## monoclinic CGe$_{3}$Si$_{2}$ (Cm)
HSE12s results
unit-cell volume: 208.0 Å³
number of atoms in the cell: 12

## WGeSi (Cmcm)
PET-MAD-S 1.6 (machine-learned potential) results
unit-cell volume (12 atoms): 170.4 Å³

## B2 TiCo (Pm-3m)
EAM (force field) results
unit-cell volume (Z = 1): 28.36 Å³

## orthorhombic Al$_{2}$Ir$_{2}$NiZnZr$_{3}$ (Amm2)
DFT-r2SCAN results
unit-cell volume: 300.2 Å³
number of atoms in the cell: 18

## zinc-blende GeSn
DFT-PBEsol results
unit-cell volume (8 atoms): 228.7 Å³
volume per atom: 28.58 Å³

## monoclinic B$_{16}$LaLu$_{2}$Y (Pm)
DFT-PBEsol results
unit-cell volume: 200.6 Å³
number of atoms in the cell: 20

## monoclinic Al$_{3}$BNP$_{3}$ (Cm)
MACE-MPA-0 (machine-learned potential) results
unit-cell volume (16 atoms): 253.1 Å³

## 1T-platinum disulfide
r²SCAN+D3(BJ) results
unit-cell volume (3 atoms): 55.59 Å³

## monoclinic Pb3SSeTe (Cm)
DFT-PBE results
unit-cell volume (12 atoms): 379.0 Å³

## KLiTa2S6 (R3)
MACE-MPA-0 (machine-learned potential) results
unit-cell volume (hexagonal axes): 659.3 Å³
number of formula units Z: 3
volume per atom: 21.98 Å³

## V2Fe3Ge3 (P-31m)
DFT-r2SCAN results
unit-cell volume: 225.3 Å³
number of formula units Z: 2
volume per atom: 14.08 Å³

## tetragonal CaSe$_{2}$Sn (P4/mmm)
DFT-PBEsol results
unit-cell volume (Z = 1): 103.6 Å³

## KScCdF6 (P312)
DFT-r2SCAN results
unit-cell volume: 155.3 Å³
number of atoms in the cell: 9

## monoclinic Ge$_{2}$Ni$_{3}$PdSi$_{2}$Ti$_{2}$ (C2)
PET-OMat-S (machine-learned potential) results
unit-cell volume (Z = 2): 282.9 Å³

## orthorhombic AlIn$_{3}$P$_{2}$Sb$_{2}$ (Pmm2)
DFT-PBEsol results
unit-cell volume: 226.3 Å³
number of formula units Z: 1
volume per atom: 28.29 Å³

## orthorhombic barium orthogermanate (Ba$_{2}$GeO$_{4}$) (Ama2)
rigid-ion Morse (force field) results
unit-cell volume (Z = 4): 522.5 Å³

## trigonal As$_{2}$Co$_{2}$Ti (P$\bar{3}$m1)
DFT-r2SCAN results
unit-cell volume: 72.55 Å³
number of atoms in the cell: 5

## B2 ruthenium aluminide
DFT-r2SCAN results
unit-cell volume: 26.69 Å³
number of formula units Z: 1

## rhombohedral zirconium silicate (ZrSiO$_{4}$) (R$\bar{3}$m)
DFT (LDA) results
unit-cell volume (hexagonal axes, Z = 3): 165.2 Å³

## cubic nickel (Ni) (Fm$\bar{3}$m)
SevenNet-l3i5 (machine-learned potential) results
unit-cell volume (4 atoms): 43.33 Å³

## Ca2Ag2ZnNi7 (Pm)
MACE-MPA-0 (machine-learned potential) results
unit-cell volume: 175.6 Å³
number of atoms in the cell: 12

## orthorhombic CV$_{2}$W (Cmcm)
DFT-PBEsol results
unit-cell volume: 177.1 Å³
number of atoms in the cell: 16
volume per atom: 11.07 Å³

## cubic InMgPt (F$\bar{4}$3m)
MS-PBEl results
unit-cell volume: 253.4 Å³
number of formula units Z: 4

## cubic AlAu$_{2}$Y (Fm$\bar{3}$m)
DFT-PBEsol results
unit-cell volume (16 atoms): 305.3 Å³

## B2 barium sulfide
vdW-DF-cx results
unit-cell volume: 55.20 Å³
number of atoms in the cell: 2

## orthorhombic BeCd$_{3}$Se$_{2}$Te$_{2}$ (Cmm2)
PET-OMat-S (machine-learned potential) results
unit-cell volume (Z = 2): 468.1 Å³
volume per atom: 29.25 Å³

## tetragonal As$_{2}$NbSn$_{2}$Ti (P4mm)
DFT-r2SCAN results
unit-cell volume: 119.5 Å³
number of formula units Z: 1

## rhombohedral CaO$_{2}$V (R$\bar{3}$m)
DFT-HSE06 results
remark: not the ground state
unit-cell volume (hexagonal axes, Z = 3): 140.2 Å³

## monoclinic Cd$_{4}$N$_{6}$NbTa (C2)
DFT-PBEsol results
unit-cell volume (24 atoms): 349.7 Å³

## tetragonal HoSbZr (I4/mmm)
r²SCAN+rVV10 results
unit-cell volume: 296.5 Å³
number of atoms in the cell: 12
volume per atom: 24.71 Å³

## tetragonal Ge$_{2}$PbV (P4/mmm)
PET-OMat-S (machine-learned potential) results
unit-cell volume: 98.13 Å³
number of atoms in the cell: 4

## double perovskite barium nickel tungstate
MACE-MPA-0 (machine-learned potential) results
unit-cell volume (40 atoms): 552.2 Å³